First-principles data

When Ca2Ni3ZnSi4 in P-4m2, no. 115 is calculated with r2SCAN meta-GGA, the theoretical band gap is 0.00 eV.
We ran HSE06 hybrid DFT on BaGe2 in P4332 and found that its theoretical band gap is 0.46 eV. Experimentally, BaGe2 (orthorhombic, Pnma) has a band gap of 1.0 eV.
When BaTiO3 (BTO) in P63/mmc, no. 194 is calculated with LDA+SOC, the theoretical band gap is 1.57 eV. Experimentally, BaTiO3 (P4mm) has a band gap of 3.3 eV (n-type).
When TiVTe4 in C2/m, no. 12 is calculated with HSE06 hybrid DFT, the theoretical band gap is 0.00 eV.
We ran r2SCANh on ordered Mg1.5Cd0.5Zn2Si3As6S in Pmm2, no. 25 and found that its theoretical band gap is 0.93 eV.
When C20H12CuN2O4 in P21/c, no. 14 is calculated with r2SCAN+rVV10, the theoretical band gap is 1.77 eV.
When K3PmY2Te6 in C2/m is calculated with HSE06 hybrid DFT (remark: 4f levels left out), the theoretical band gap is 1.93 eV.
When Ba2YAlS5 in Cmc21, no. 36 is calculated with HSE06 hybrid DFT, the theoretical band gap is 3.02 eV.
When 9R-barium metasilicate is calculated with HSE06 hybrid DFT, the theoretical band gap is 5.40 eV.
We ran r2SCAN meta-GGA on Sr3LaCd4 in P4/mmm, no. 123 and found that its theoretical band gap is 0.00 eV.
When triclinic copper tungstate is calculated with r2SCAN, corrected for spin-orbit coupling, the theoretical band gap is 1.26 eV. When it is measured, the band gap is 2.3 eV.
When a two-dimensional crystal of SrHI (strontium hydride iodide) in P4/nmm, no. 129 (1 layer) is calculated with MVS, the theoretical band gap is 4.74 eV.
We ran evGW0 on cubic perovskite cesium calcium chloride in Pm-3m, no. 221 (on the r2SCAN+rVV10 structure) and found that its theoretical band gap is 8.88 eV.
We ran an optimally tuned hybrid with spin-orbit coupling on anti-Ruddlesden-Popper Ba4Sb2O in I4/mmm and found that its theoretical band gap is 1.22 eV.
When KMnThS3 in Cmcm is calculated with r2SCAN+rVV10, the theoretical band gap is 0.00 eV.
We ran HSE06 hybrid DFT on NaYGe in P63/mmc and found that its theoretical band gap is 0.00 eV.